Computed values

Formula & Space group & Functional & Remark & Magnetic moment per formula unit [μB] \\
\hline
MnFeCo2 & P2/m & DFT-LDA & another spin order may be lower & 8.59 \\
ZrBS & Cmcm & r²SCAN+rVV10 & - & 0.00 \\
Na3MnThCl9 & P321 & r²SCAN+U+rVV10 & - & 0.00 \\
ZrCrMn & Imma & DFT (r2SCAN) & - & 0.0 \\
YCuThTe4 & P2/m & r²SCAN+D4 & - & 0.00 \\
In2Fe3AlO9 & Cmcm & PBE+U & - & 0.00 \\
Zr3MnO & Pm-3m & PBEsol+U & another spin order may be lower & 3.70 \\
Ba13Ir2Cd4 & Immm & DFT (r2SCAN) & - & 2.93 \\